Formula & Space group & Method & Remark & Result \\
\hline
ZrNbFe$_3$Co & #160 & GGA-PBEsol & not the ground state & unit-cell volume (hexagonal axes, 18 atoms) 231.4 Å³ \\
In$_4$AlN$_3$Sb$_2$ & #8 & r²SCAN & - & cell volume V (20 atoms) 413.7 Å³ \\
SnSiC$_2$ & #115 & vdW-DF-cx & - & unit cell volume 52.91 Å³; number of formula units Z 1 \\
NbMoAs2S4 & P-1 & r²SCAN & - & volume of the conventional unit cell 1353 Å³; number of formula units Z 8 \\
Ti2TcIn & P4/mmm & r²SCAN & - & unit-cell volume (4 atoms) 67.24 Å³; volume per atom 16.81 Å³ \\
ZrTiSi$_2$ & #31 & GGA-PBEsol & - & unit cell volume (8 atoms) 127.4 Å³ \\
Al$_3$InN$_2$PAs & #1 & r²SCAN & - & conventional cell volume (8 atoms) 129.9 Å³ \\
VCo$_2$PdSi$_2$ & #11 & GGA-PBEsol & - & volume of the unit cell (Z = 2) 143.4 Å³; volume per atom 11.95 Å³ \\
Zr3Nb3Sn2Pb & P-62m & r²SCAN & - & volume of the conventional unit cell 193.7 Å³; number of atoms in the cell 9; volume per atom 21.52 Å³ \\
LuMg$_2$ & #129 & r²SCAN & - & volume of the conventional unit cell (Z = 2) 148.4 Å³ \\
Ti$_4$CdC$_3$ & #194 & GGA-PBEsol & - & cell volume (16 atoms) 196.1 Å³ \\
Zr$_3$Co$_2$Cu & #123 & EAM (force field) & - & volume of the conventional unit cell 96.74 Å³; number of formula units Z 1 \\
SnSiO$_4$ & #164 & r²SCAN & - & conventional cell volume (12 atoms) 261.8 Å³; volume per atom 21.82 Å³ \\
HfW$_2$Si$_6$ & #21 & PET-OMAD-S (machine-learned potential) & - & unit-cell volume (18 atoms) 252.8 Å³; volume per atom 14.05 Å³ \\
La2ZnSi & P21/m & GGA-PBEsol & - & unit-cell volume 203.0 Å³; number of atoms in the cell 8; volume per atom 25.37 Å³ \\
TiSiO$_4$ & #216 & r²SCAN & - & unit cell volume (24 atoms) 495.6 Å³ \\